Ga4Ti2Ho (No. 139) by r²SCAN -> mean Bader charge (Ho) 1.48 e, mean Bader charge (Ti) 1.04 e, mean Bader charge (Ga) -0.89 e
CaYbInS4 (Pnma), at 300 K by r2SCAN+rVV10 -> frequency below which heat is carried (50%) 33 cm-1, frequency below which heat is carried (90%) 114 cm-1